- SrRhGa3 intermetallic [P63/mmc]: r2SCAN meta-GGA hyperbolic window width 0.00 eV, average interband contribution to Im(ε) in the 800–2500 nm range 30
- V5Mo4Rh intermetallic [P4/mmm]: r2SCAN meta-GGA hyperbolic window width 0.00 eV, average interband contribution to Im(ε) in the 800–2500 nm range 71
- BaPd2InGa intermetallic [P4/nmm]: r2SCAN meta-GGA hyperbolic window width 0.00 eV, average interband contribution to Im(ε) in the 800–2500 nm range 41
- strontium iridium carbide Sr3IrC4 [C2/m]: r2SCAN meta-GGA hyperbolic window width 0.02 eV, average interband contribution to Im(ε) in the 800–2500 nm range 4.6